Simulation summary

Crystal  Space group  Case  Functional  Remark  Result
Hf$_{2}$Ta$_{2}$C$_{3}$  C2/m  -  SCAN+rVV10  -  density of states within about 0.2 eV of the Fermi level 0.272 states/eV per atom
SrAlGa$_{4}$  P6/mmm  -  HISS  doubtful  density of states within about 0.2 eV of the Fermi level 0.320 states/eV per atom
CrGa$_{2}$Se$_{4}$  P-3m1  in the unit cell of CrGa$_{2}$S$_{4}$  TM  -  density of states within about 0.2 eV of the Fermi level 0.484 states/eV per atom; spin polarisation near the Fermi level 49.87 %; largest spin moment on one atom 3.201 μB
Ru$_{5}$InAl$_{4}$  P4/mmm  -  DFT (LDA)  -  density of states within about 0.2 eV of the Fermi level 0.837 states/eV per atom
TaW$_{2}$  Fd-3m  -  DFT-HSE06  -  density of states within about 0.2 eV of the Fermi level 0.529 states/eV per atom
VNi2Zn  P4/mmm  (110) surface, 7.2 Å film  HISS  -  density of states within about 0.2 eV of the Fermi level 0.416 states/eV per atom
HfPdCuSi$_{2}$  I-4m2  (100) surface, thickness t = 3.8 Å  r2SCAN+D3(BJ)-ATM+SOC  -  density of states within about 0.2 eV of the Fermi level 0.500 states/eV per atom
HfTa$_{4}$C$_{3}$N  Cm  uniaxial ε_[100] = +1%, ε$_{⊥}$ = 0  DFT (LDA)  -  density of states within about 0.2 eV of the Fermi level 0.435 states/eV per atom
HfW$_{3}$C$_{2}$As$_{2}$  P3m1  in the unit cell of HfTa$_{3}$C$_{2}$As$_{2}$  vdW-DF3-opt1  -  density of states within about 0.2 eV of the Fermi level 0.505 states/eV per atom
fluorite-type AuIn$_{2}$  -  under uniaxial strain of -0.75% in the [110] direction  PBEsol+SOC  -  density of states within about 0.2 eV of the Fermi level 0.351 states/eV per atom; mean Fermi velocity 11.05 10⁵ m/s
ZrMn$_{4}$In  F-43m  spin-parallel state  DFT-r2SCAN  -  density of states within about 0.2 eV of the Fermi level 0.501 states/eV per atom; spin polarisation near the Fermi level 25.01 %; largest spin moment on one atom 3.614 μB
CrB-type yttrium monosilicide  Cmcm  (001) surface, thickness t = 22.8 Å  DFT-HSE06  -  density of states within about 0.2 eV of the Fermi level 0.418 states/eV per atom
Ge$_{2}$SSe$_{2}$Te  P3m1  in the unit cell of Pt$_{2}$SSe$_{2}$Te  DFT-r2SCAN  -  density of states within about 0.2 eV of the Fermi level 0.380 states/eV per atom
ZrMo$_{2}$SiC$_{4}$  P3m1  +1% biaxial strain in (10-10), no Poisson relaxation  TPSS  -  density of states within about 0.2 eV of the Fermi level 0.347 states/eV per atom
TiCuB  P-3m1  -  mBEEF  -  density of states within about 0.2 eV of the Fermi level 0.429 states/eV per atom
Lu$_{3}$N$_{2}$  R-3m  -  DFT-PBEsol  -  density of states within about 0.2 eV of the Fermi level 0.524 states/eV per atom; Drude plasma energy (mean over directions) 3.157 eV; Drude plasma energy (in the basal plane) 3.633 eV; Drude plasma energy (along c) 1.871 eV; resistivity times mean free path, ρλ (mean over directions) 18.96 10⁻¹⁶ Ω m²; resistivity times mean free path, ρλ (in the basal plane) 14.17 10⁻¹⁶ Ω m²
CdZn$_{2}$BiSb  P-3m1  (0001) plane strained biaxially by -1.5%  DFT (LDA)  -  density of states within about 0.2 eV of the Fermi level 0.360 states/eV per atom
LuTa$_{2}$Ru$_{3}$  P4/mmm  -  HISS  -  density of states within about 0.2 eV of the Fermi level 0.383 states/eV per atom
Pt$_{4}$CoAl$_{5}$  P4/mmm  in the unit cell of Rh$_{4}$CoAl$_{5}$  r2SCAN+rVV10  -  density of states within about 0.2 eV of the Fermi level 0.299 states/eV per atom; spin polarisation near the Fermi level 9.08 %; largest spin moment on one atom 0.960 μB
Hg$_{2}$Pb$_{3}$S$_{3}$Se$_{2}$  Imm2  -  DFT-r2SCAN  -  density of states within about 0.2 eV of the Fermi level 0.103 states/eV per atom
TaW$_{2}$Ru  F-43m  -  DFT-r2SCAN  -  density of states within about 0.2 eV of the Fermi level 0.676 states/eV per atom; mean Fermi velocity 4.240 10⁵ m/s; Drude plasma energy (mean over directions) 5.143 eV; resistivity times mean free path, ρλ (mean over directions) 9.463 10⁻¹⁶ Ω m²
NbGa  Cmcm  -  mBEEF  -  density of states within about 0.2 eV of the Fermi level 0.247 states/eV per atom; mean Fermi velocity 4.488 10⁵ m/s
Sr2Pd3  Cmce  -  DFT-HSE06  -  density of states within about 0.2 eV of the Fermi level 0.200 states/eV per atom
PbSiGe$_{6}$  I-4  (110) plane strained biaxially by -1.5%  DFT-r2SCAN  -  density of states within about 0.2 eV of the Fermi level 0.010 states/eV per atom; energy relative to the unstrained cell 5.611 meV/atom; mean in-plane stress, positive in tension -2.336 GPa
TiRuAgAl  I-4m2  (100) surface, 5.6 Å film  DFT-HSE06  -  density of states within about 0.2 eV of the Fermi level 0.421 states/eV per atom
VTiCN  P2/m  -  DFT (LDA)  -  density of states within about 0.2 eV of the Fermi level 0.419 states/eV per atom
Sn$_{3}$Se$_{4}$TeS  Cm  in the unit cell of Pt$_{3}$Se$_{4}$TeS  rVV10  -  density of states within about 0.2 eV of the Fermi level 0.310 states/eV per atom
SrBaAs  I4/mmm  -  DFT-PBEsol  -  density of states within about 0.2 eV of the Fermi level 0.414 states/eV per atom
ZrTiNi$_{2}$Cu$_{2}$In$_{2}$  P-4m2  in the unit cell of ZrTiPd$_{2}$Cu$_{2}$In$_{2}$  DFT (LDA)  -  density of states within about 0.2 eV of the Fermi level 0.551 states/eV per atom
Cu$_{2}$PS$_{4}$  I-42m  (101) surface, thickness t = 13.8 Å  r2SCAN+D3(BJ)  -  density of states within about 0.2 eV of the Fermi level 0.872 states/eV per atom
Hf$_{2}$Cr$_{3}$Mn  R-3m  uniaxial ε_[11-20] = +3.6%, ε$_{⊥}$ = 0  LDA (VWN)  -  density of states within about 0.2 eV of the Fermi level 0.742 states/eV per atom
Co$_{2}$AgCuAl$_{6}$  P3m1  pressure: 3 GPa  DFT (LDA)  -  density of states within about 0.2 eV of the Fermi level 0.352 states/eV per atom